Calculated properties

BaPb(AsO4)2 (space group P321) was studied in DFT-r2SCAN, where its magnetic moment per formula unit equals 0.00 μB.
ScTiO (space group Imma) was studied in DFT-r2SCAN (remark: the magnetic order is undecided), where its magnetic moment per formula unit equals 0.25 μB.
delta-AlO(OH) (space group Pmn2_1) was studied in DFT-r2SCAN, where its magnetic moment per formula unit equals 0.00 μB.
TaV2In (space group Fm-3m) was studied in DFT-r2SCAN, where its magnetic moment per formula unit equals 0.00 μB.
V2Cr3Si (space group P-3m1) was studied in DFT-r2SCAN, where its magnetic moment per formula unit equals 3.9 μB.
Within DFT (LDA), RbIF8 (space group Amm2) is found to have a magnetic moment per formula unit of 0.00 μB.
cubic Laves phase GdAl2 was studied in DFT-r2SCAN, where its magnetic moment per formula unit equals 7.57 μB.
Within DFT-r2SCAN, Ca3O2 (space group P63/mcm) is found to have a magnetic moment per formula unit of 0.00 μB.
Within DFT-r2SCAN, Ti4NbPt5 (space group P4/mmm) is found to have a magnetic moment per formula unit of 0.00 μB.
Within DFT-r2SCAN, Cu4Al3 (space group Pm) is found to have a magnetic moment per formula unit of 0.00 μB.
Within DFT-PBE, RbMnBr2Cl2 (space group R-3) is found to have a magnetic moment per formula unit of 4.00 μB.
RaGdFe2O5 (space group P4/mmm) was studied in r2SCAN+U, where its magnetic moment per formula unit equals 0.00 μB.
GdPt3Ge (space group P4mm) was studied in OFR2 (remark: other calculations of this phase find no net moment), where its magnetic moment per formula unit equals 7.04 μB.
Within DFT-PBE, TmAu2 (space group I4/mmm) (remark: 4f moments left out) is found to have a magnetic moment per formula unit of 0.00 μB.
RbNa2ScF6 (space group P2_1) was studied in DFT-r2SCAN, where its magnetic moment per formula unit equals 0.00 μB.
Within DFT-r2SCAN, Mn5Co8Al3 (space group Pm-3m) is found to have a magnetic moment per formula unit of 20.0 μB.
CaMnCl6 (space group C2) was studied in TASK, where its magnetic moment per formula unit equals 3.00 μB.
Cs3Rb(SeO3)2 (space group P-3m1) was studied in r2SCAN+rVV10, where its magnetic moment per formula unit equals 0.00 μB.
Within SCAN, MnSi2 (space group Fm-3m) (remark: another spin order may be lower) is found to have a magnetic moment per formula unit of 2.13 μB.
Within AM05, Fe3Co3Ni2 (space group Immm) is found to have a magnetic moment per formula unit of 14.36 μB.
NaBa4CuO4(CO3)2 (space group I-42m) was studied in DFT-HSE06, where its magnetic moment per formula unit equals 0.00 μB.
Sr5O3 (space group P-3) was studied in DFT-r2SCAN (remark: the magnetic order is undecided), where its magnetic moment per formula unit equals 0.01 μB.
Fe7Al2 (space group P-3m1) was studied in DFT-r2SCAN, where its magnetic moment per formula unit equals 17.19 μB.
Ti3Co2Ru2Al (space group C2/m) was studied in r2SCAN+rVV10 (remark: another spin order may be lower), where its magnetic moment per formula unit equals 1.03 μB.
Within r2SCAN+U, CaMg14CoO16 (space group Pmmm) is found to have a magnetic moment per formula unit of 0.00 μB.
Sc2Zn3Ga3 (space group Pmmm) was studied in DFT-r2SCAN, where its magnetic moment per formula unit equals 0.00 μB.
CsSm2CuSe4 (space group Cmcm) was studied in r2SCAN+rVV10 (remark: 4f moments left out), where its magnetic moment per formula unit equals 0.00 μB.
Within r2SCANh, Zn12Sn12BiAs6P17 (space group C2) is found to have a magnetic moment per formula unit of 0.00 μB.
UV2O6 (space group P-1) was studied in r2SCAN+U, where its magnetic moment per formula unit equals 4.00 μB.
Within r2SCAN+U, BaCdPuO5 (space group C2/c) is found to have a magnetic moment per formula unit of 0.00 μB.
AgMo2O7 (space group P2_1) was studied in r2SCAN+U, where its magnetic moment per formula unit equals 0.00 μB.
RbCoF6 (space group R-3m) was studied in SCAN+rVV10 (remark: another spin order may be lower), where its magnetic moment per formula unit equals 2.0 μB.